DFT results

Formula, Functional, Remark, Result
amorphous W64Y36, r2SCAN, a learned potential made the glass; the alloy has partly unmixed; this method failed its lab check, total thermal conductivity at 600 K 8.64 W/m·K
amorphous Ca0.55Mg0.45, r2SCAN, a learned potential made the glass; this method failed its lab check, total thermal conductivity at 600 K 22.5 W/m·K
amorphous W0.41Al0.13Ir0.13N0.33, r2SCAN, a learned potential made the glass; this method failed its lab check, total thermal conductivity at 600 K 5.00 W/m·K
amorphous Ni0.63Zr0.37, r2SCAN, a learned potential made the glass; this method failed its lab check, total thermal conductivity at 100 K 2.01 W/m·K; total thermal conductivity at 150 K 2.81 W/m·K; total thermal conductivity at 200 K 3.55 W/m·K; total thermal conductivity at 250 K 4.27 W/m·K; total thermal conductivity at 400 K 6.44 W/m·K; total thermal conductivity at 500 K 7.90 W/m·K